trigonal SnGe (P-3m1) by DFT-PBEsol => volumetric mass density 5.554 g cm⁻³, average nearest-neighbour interatomic distance 2.611 Å, a-axis lattice constant 4.280 Å, lattice parameter c 7.214 Å, average distance from the Sn site to its 4 nearest neighbors 2.724 Å
orthorhombic W2NiB2 (Immm) by DFT-r2SCAN => volumetric mass density 14.54 g cm⁻³, formation energy with respect to competing phases -36 meV/atom, atomization energy per atom 7.05 eV atom⁻¹, electronic density of states at the Fermi level N(EF) 0.29 per eV per atom
CaNi2Si5 (P4mm) by DFT-r2SCAN => volumetric mass density 4.18 g cm⁻³, atomization energy per atom 4.73 eV atom⁻¹, electronic density of states at the Fermi level N(EF) 0.25 per eV per atom
orthorhombic Hf2ZnBi2 (Immm) by DFT-PBE => volumetric mass density 11.53 g cm⁻³, formation energy with respect to competing phases 128 meV/atom, atomization energy per atom 3.85 eV atom⁻¹, electronic density of states at the Fermi level N(EF) 0.40 per eV per atom
monoclinic strontium pyroarsenate (Sr2As2O7) (C2/m) by r2SCAN+rVV10 => volumetric mass density 4.12 g cm⁻³, formation energy with respect to competing phases 63 meV/atom, atomization energy per atom 5.00 eV atom⁻¹
cubic potassium hexafluoromanganate(IV) (K2MnF6) (Fm-3m) by DFT-PBE => volumetric mass density 2.79 g cm⁻³, formation energy with respect to competing phases -55 meV/atom, atomization energy per atom 4.11 eV atom⁻¹; vs lab value: density 2.891 g/cm³ (cubic, K2PtCl6 type, X-ray diffraction)
monoclinic Na2ZrGe2O7 (C2/c) by DFT-r2SCAN => volumetric mass density 4.22 g cm⁻³, formation energy with respect to competing phases -3 meV/atom, atomization energy per atom 5.34 eV atom⁻¹
monoclinic CsFeCr4Se8 (C2/m) by DFT-r2SCAN => volumetric mass density 5.46 g cm⁻³, atomization energy per atom 3.68 eV atom⁻¹, electronic density of states at the Fermi level N(EF) 0.079 per eV per atom
monoclinic KCuAu2S2 (P2_1/m) by DFT-PBEsol => volumetric mass density 6.30 g cm⁻³
LiTiVO4 (P4122) by DFT-r2SCAN => volumetric mass density 3.92 g cm⁻³, formation energy with respect to competing phases 2 meV/atom, atomization energy per atom 6.08 eV atom⁻¹
orthorhombic Ba2BeP2 (Ibam) by DFT-PBE => volumetric mass density 4.27 g cm⁻³, atomization energy per atom 3.80 eV atom⁻¹
pyrite-type CdSe2 by DFT-r2SCAN => volumetric mass density 6.03 g cm⁻³, formation energy with respect to competing phases 44 meV/atom, atomization energy per atom 2.51 eV atom⁻¹
trigonal Cs3Mo2Br9 (P-3m1) by r2SCAN+rVV10 => volumetric mass density 4.77 g cm⁻³, atomization energy per atom 3.33 eV atom⁻¹
Sr2Ti2As2H3 (I4/mmm) by r2SCAN+rVV10 => volumetric mass density 4.62 g cm⁻³, atomization energy per atom 3.96 eV atom⁻¹, electronic density of states at the Fermi level N(EF) 0.233 per eV per atom
orthorhombic NiCu4Zn (Cmmm) by DFT-r2SCAN => volumetric mass density 9.11 g cm⁻³, formation energy with respect to competing phases 21 meV/atom, atomization energy per atom 3.68 eV atom⁻¹, electronic density of states at the Fermi level N(EF) 0.32 per eV per atom
rhombohedral YZnSbTe (R3m) by r2SCAN+rVV10 => volumetric mass density 5.65 g cm⁻³, formation energy with respect to competing phases 66 meV/atom, atomization energy per atom 3.75 eV atom⁻¹
cubic lithium sulfide by r2SCAN+rVV10 => volumetric mass density 1.67 g cm⁻³, formation energy with respect to competing phases -793 meV/atom, atomization energy per atom 3.62 eV atom⁻¹; vs lab value: density 1.63 g/cm³ (fluorite, X-ray), cohesive energy 3.59 eV per atom (heats of formation)
Sr2CrRuO6 (R-3) by r2SCAN+U => volumetric mass density 5.99 g cm⁻³, formation energy with respect to competing phases -59 meV/atom
cubic TaCu2Ga (Fm-3m) by DFT-PBEsol => volumetric mass density 11.46 g cm⁻³, average nearest-neighbour interatomic distance 2.609 Å, a-axis lattice constant 6.026 Å, average distance from the Cu site to its 8 nearest neighbors 2.609 Å
tetragonal Ru2Al3 (I4/mmm) by DFT-PBEsol => volumetric mass density 6.981 g cm⁻³, average nearest-neighbour interatomic distance 2.536 Å, a-axis lattice constant 3.075 Å, lattice parameter c 14.25 Å, average distance from the Ru site to its 10 nearest neighbors 2.649 Å
HfNCl (P4/nmm) by r2SCAN+rVV10 => volumetric mass density 7.52 g cm⁻³, atomization energy per atom 6.22 eV atom⁻¹
tetragonal MgNiSn (P4_2/mnm) by DFT-r2SCAN => volumetric mass density 6.17 g cm⁻³, atomization energy per atom 3.42 eV atom⁻¹, electronic density of states at the Fermi level N(EF) 0.44 per eV per atom
orthorhombic AgPb2YSe4 (Cmmm) by r2SCAN+rVV10 => volumetric mass density 7.24 g cm⁻³, atomization energy per atom 4.06 eV atom⁻¹
orthorhombic KNaPdO2 (Imm2) by r2SCAN+rVV10 => volumetric mass density 4.60 g cm⁻³, formation energy with respect to competing phases 55 meV/atom, atomization energy per atom 3.63 eV atom⁻¹